Calculated properties

HfAl2Si (Cmcm) by DFT (r2SCAN) => colour CIELAB (L*) 83, colour CIELAB (a*) 0.00, colour CIELAB (b*) 2, colour CIELAB (C*) 2